Simulation summary

Crystal	Symmetry	Method	Conventional cell volume (32 atoms) [Å³]
CaH2GeO4	I-42d, #122	MACE-MPA-0 (machine-learned potential)	340.8